Calculated properties

At the r²SCAN level, La2AgZn3Sn4 [P-4m2] shows a volume-normalised absorption cross-section of a small spherical particle in water over 400–700 nm of 13 μm²/μm³ and a volume-normalised absorption cross-section of a small spherical particle in water over 700–1350 nm of 4.2 μm²/μm³.

According to r²SCAN, Sr3Pd2Sn3 [C2/m, monoclinic] has a spectral extent of optical hyperbolicity of 0.00 eV and an average interband dielectric loss factor ε″ over the 800–2500 nm band of 33.

At the GGA-PBEsol level, a (001)-oriented surface of NbPt2 [Immm, orthorhombic] shows a work function Φ of 5.33 eV.

According to r²SCAN, Pd [R-3m, rhombohedral] has a shortest Pd–Pd bond length of 2.76 angstrom.

At the a dielectric-dependent hybrid + spin-orbit coupling level, BaSnO3/SrZrO3 on BiInO3(001) (remark: this method failed a lab check: barrier for electrons) shows a conduction band offset ΔEc (positive if lower in BaSnO3) of 2.754 eV.

At the r²SCAN+rVV10 with HSE06 band edges level, a film of cubic AgSbF6 (100) on cubic MgSe2 (100) shows a valence band offset ΔEv (positive if lower in MgSe2) of -1.98 eV and a conduction band offset ΔEc (positive if lower in MgSe2) of -1.31 eV.

According to r²SCAN+U, MnAs2O6 [P-31m] has a calculated electronic band gap of 2.66 eV.

At the r²SCAN level, ordered Mg0.5Cd0.5O [Cm, monoclinic] (remark: signs depend on the cell's orientation) shows a d11 of -9.3 pC/N, a d12 of 2.8 pC/N, a d13 of 6.2 pC/N, a d15 of -5.0 pC/N, a d24 of 17.1 pC/N and a d26 of 5.0 pC/N.

According to r²SCAN, La3Rh2Ga2 [Pbcm, orthorhombic] has a plasma frequency ωp of 1.97 eV, an rms electron group velocity at EF of 2.73 ×10⁵ m/s, a ρ·λ of 38.4 ×10⁻¹⁶ Ω m², a plasma frequency along the direction where it is lowest of 1.46 eV, a plasma frequency along the direction where it is highest of 2.63 eV and a resistivity scaling figure of merit ρλ for the best axis of 23.7 ×10⁻¹⁶ Ω m².

According to HSE, Zr2TiO6 [P42/mnm, tetragonal] has a heat of formation of -3.41 eV per atom.

According to GGA-PBEsol, MgHgGe2P4 [I-4, tetragonal] (+2.4% uniaxial strain along [001]) has a V/N of 22.1 A^3/atom.

According to r²SCAN+rVV10, Ba3Bi4 [Fdd2, orthorhombic] has a heat of formation of -0.97 eV per atom.